First-principles data

According to r2SCAN, Ca2Ag3In5 in Cmc21, orthorhombic has a mean net atomic charge of Ca from Bader analysis of 1.38 e, a mean net atomic charge of Ag from Bader analysis of -0.77 e and a mean net atomic charge of In from Bader analysis of -0.09 e.
At the r²SCAN+rVV10 level, KGaZrCl6 in P42nm, tetragonal shows a mean net atomic charge of K from Bader analysis of 0.87 e, a mean net atomic charge of Ga from Bader analysis of 0.80 e, a mean net atomic charge of Zr from Bader analysis of 2.46 e and a mean net atomic charge of Cl from Bader analysis of -0.69 e.
At the r2SCAN level, ZrTi2Ir3 in P4/mmm shows a mean net atomic charge of Zr from Bader analysis of 1.50 e, a mean net atomic charge of Ti from Bader analysis of 1.58 e and a mean net atomic charge of Ir from Bader analysis of -1.55 e.
At the r2SCAN level, Sc6IrTe2 in P-62m, hexagonal shows a mean net atomic charge of Sc from Bader analysis of 1.27 e, a mean net atomic charge of Ir from Bader analysis of -3.77 e and a mean net atomic charge of Te from Bader analysis of -1.92 e.
According to r2SCAN, Cs2Cd3ScF12 in R-3m, rhombohedral has a mean net atomic charge of Cs from Bader analysis of 0.95 e, a mean net atomic charge of Cd from Bader analysis of 1.58 e, a mean net atomic charge of Sc from Bader analysis of 2.25 e and a mean net atomic charge of F from Bader analysis of -0.74 e.
According to r2SCAN, La3Ni2Sn4 in C2/m has a mean net atomic charge of La from Bader analysis of 1.51 e, a mean net atomic charge of Ni from Bader analysis of -0.70 e and a mean net atomic charge of Sn from Bader analysis of -0.78 e.
According to r2SCAN, ScTiFe4 in F-43m, cubic has a mean net atomic charge of Sc from Bader analysis of 1.46 e, a mean net atomic charge of Ti from Bader analysis of 1.17 e and a mean net atomic charge of Fe from Bader analysis of -0.66 e.
According to r²SCAN+rVV10, C12H6N4O2S in P-1 has a mean net atomic charge of C from Bader analysis of 0.31 e, a mean net atomic charge of H from Bader analysis of 0.12 e, a mean net atomic charge of O from Bader analysis of -1.36 e, a mean net atomic charge of N from Bader analysis of -1.27 e and a mean net atomic charge of S from Bader analysis of 3.40 e.
According to r2SCAN, HfZrNiAs in P21/m, monoclinic has a mean net atomic charge of Hf from Bader analysis of 1.55 e, a mean net atomic charge of Zr from Bader analysis of 1.44 e, a mean net atomic charge of Ni from Bader analysis of -1.43 e and a mean net atomic charge of As from Bader analysis of -1.56 e.
According to r²SCAN+U, V3O5F3 in Cc has a mean net atomic charge of V from Bader analysis of 2.30 e, a mean net atomic charge of O from Bader analysis of -0.96 e and a mean net atomic charge of F from Bader analysis of -0.69 e.
According to r2SCAN, RbCoNp2S4 in Cmcm has a mean net atomic charge of Rb from Bader analysis of 0.81 e, a mean net atomic charge of Co from Bader analysis of 0.60 e, a mean net atomic charge of Np from Bader analysis of 1.82 e and a mean net atomic charge of S from Bader analysis of -1.26 e.
According to r2SCAN, Cs2CaPd3F12 in R-3m, rhombohedral has a mean net atomic charge of Cs from Bader analysis of 0.95 e, a mean net atomic charge of Ca from Bader analysis of 1.69 e, a mean net atomic charge of Pd from Bader analysis of 1.52 e and a mean net atomic charge of F from Bader analysis of -0.68 e.